Computed values

monoclinic Bi4 Ga4 In8 O21 (space group Cm, #8), wavelength: 633, thickness: 10; PBEsol; color coordinate a* -18; CIE b* 2; CIELAB chroma 18; solar absorptance α_s (flat surface) 59 %; visible light transmission (VLT) at 10 nm film thickness 74 %; hyperbolic window width ΔE 0.58 eV
trigonal B6 Be12 Si1 (space group P3m1, #156), wavelength: 633, thickness: 10; PBEsol; color coordinate a* 12; CIE b* -7; CIELAB chroma 14; solar absorptance α_s (flat surface) 51 %; visible light transmission (VLT) at 10 nm film thickness 68 %; hyperbolic window width ΔE 0.00 eV